First-principles data

Formula	Space group	Method	Remark	Result
Cu6Au5Si	Immm	r2SCAN meta-GGA	-	volume of the conventional unit cell (Z = 2) 340.3 Å³
Hf3LiAl2	P4/mmm	r2SCAN meta-GGA	-	cell volume 113.9 Å³; number of formula units Z 1
ScAgZn2	F-43m	r2SCAN meta-GGA	-	unit cell volume 265.2 Å³; number of atoms in the cell 16; volume per atom 16.58 Å³
Zn8N4HF3	C222	DFT (PBEsol)	doubtful: it relaxed to a cell whose proportions differ from the given one's by over 8%	unit cell volume 343.5 Å³; number of formula units Z 2; volume per atom 10.73 Å³
SrIn4	I4/mmm	BEEF-vdW	-	volume of the unit cell 315.7 Å³; number of atoms in the cell 10; volume per atom 31.57 Å³
YInCl6	C2/c	r²SCAN+D3(BJ)	-	unit-cell volume (32 atoms) 900.6 Å³
YBiCoS5	P-1	r²SCAN+rVV10	-	volume of the conventional unit cell 643.8 Å³; number of atoms in the cell 32
CaZrP2O8	C2/m	MACE-MPA-0+D3(BJ) (machine-learned potential)	-	unit cell volume 319.3 Å³; number of formula units Z 2
MnPd3	P63/mmc	DFT (PBEsol)	-	unit cell volume 115.2 Å³; number of atoms in the cell 8; volume per atom 14.40 Å³
InScGaAlO6	Cm	DFT (PBE)	-	unit cell volume (Z = 2) 244.3 Å³; volume per atom 12.22 Å³
chalcopyrite silver gallium disulfide	-	r²SCAN+rVV10	-	volume of the conventional unit cell 339.4 Å³; number of formula units Z 4; volume per atom 21.21 Å³
Au7Co	Fm-3m	optB86b-vdW	not the ground state	cell volume (32 atoms) 540.3 Å³
quartz-type boron orthophosphate	-	HSE06 hybrid DFT	-	conventional cell volume 174.8 Å³; number of atoms in the cell 18
GaCdInO4	R3m	DFT (PBE)	-	cell volume (hexagonal axes, Z = 3) 278.1 Å³; volume per atom 13.24 Å³
DyCoGa5	P4/mmm	DFT (PBEsol)	-	unit cell volume (7 atoms) 115.3 Å³
LaScTa2O8	P2	r2SCAN meta-GGA	-	cell volume 154.2 Å³; number of formula units Z 1; volume per atom 12.85 Å³